r²SCAN+rVV10 predicts that tetragonal Eu(OH)Br·2H2O (#129) has an E_above_hull of 0.0 meV/atom, an E_coh per atom of 3.92 eV atom⁻¹ and a calculated density of 4.43 g cm⁻³.

r²SCAN+rVV10 predicts that triclinic C18H4F10N2O (#1) has an E_above_hull of 379 meV/atom, an E_coh per atom of 5.35 eV atom⁻¹ and a calculated density of 1.96 g cm⁻³.

r²SCAN+U gives monoclinic RbNaPu2I8 (#10) an E_above_hull of 51 meV/atom and a calculated density of 4.73 g cm⁻³.

r²SCAN+U predicts that monoclinic Na3Cr(CO3)(PO4) (#11) has an E_above_hull of 56 meV/atom and a calculated density of 2.98 g cm⁻³.

r²SCAN+rVV10 predicts that monoclinic LiTlSnTe2 (#12) has an E_above_hull of 54 meV/atom, an E_coh per atom of 3.01 eV atom⁻¹, a calculated density of 6.15 g cm⁻³ and a formation energy with SOC of -0.490 eV atom⁻¹.

r²SCAN+rVV10 gives KH2SCl (Pmma) an E_above_hull of 39 meV/atom, an E_coh per atom of 2.98 eV atom⁻¹ and a calculated density of 1.60 g cm⁻³.

r²SCAN+rVV10 predicts that monoclinic AcGaS3 (#12) has an E_above_hull of 2 meV/atom, an E_coh per atom of 4.91 eV atom⁻¹, a calculated density of 5.34 g cm⁻³ and a formation energy with SOC of -1.689 eV atom⁻¹.

r²SCAN+rVV10 gives orthorhombic SrTe3 (#62) an E_above_hull of 101 meV/atom, an E_coh per atom of 3.28 eV atom⁻¹, a calculated density of 5.25 g cm⁻³ and a formation energy with SOC of -0.914 eV atom⁻¹.

r²SCAN predicts that Li4Mo5O17 (P-1) has an E_above_hull of 2 meV/atom, an E_coh per atom of 5.39 eV atom⁻¹ and a calculated density of 4.16 g cm⁻³.

r²SCAN gives rhombohedral Ra2SrV2O8 (#160) an E_above_hull of 24 meV/atom, an E_coh per atom of 5.90 eV atom⁻¹, a calculated density of 6.14 g cm⁻³ and a formation energy with SOC of -3.069 eV atom⁻¹.

r²SCAN predicts that CdTh(PO4)2 (P-1) has an E_above_hull of 0.0 meV/atom, an E_coh per atom of 5.84 eV atom⁻¹, a calculated density of 6.25 g cm⁻³ and a formation energy with SOC of -2.793 eV atom⁻¹.

r²SCAN+rVV10 predicts that C18H14N8 (P-1) has an E_above_hull of 291 meV/atom, an E_coh per atom of 5.14 eV atom⁻¹ and a calculated density of 1.47 g cm⁻³.

r²SCAN gives orthorhombic Lu2O2(CO3) (#63) an E_above_hull of 0.0 meV/atom, an E_coh per atom of 6.81 eV atom⁻¹ and a calculated density of 7.98 g cm⁻³.

r²SCAN+U predicts that BaVF4 (Cmcm) has an E_above_hull of 21 meV/atom and a calculated density of 4.81 g cm⁻³.

r²SCAN predicts that LaCrSi (Pnma) has an E_above_hull of 44 meV/atom, an E_coh per atom of 4.52 eV atom⁻¹ and a calculated density of 5.51 g cm⁻³.

r²SCAN predicts that Rb2Bi2(SeO3)3F2 (Cm) has an E_above_hull of 0.0 meV/atom, an E_coh per atom of 3.78 eV atom⁻¹, a calculated density of 5.51 g cm⁻³ and a formation energy with SOC of -1.444 eV atom⁻¹.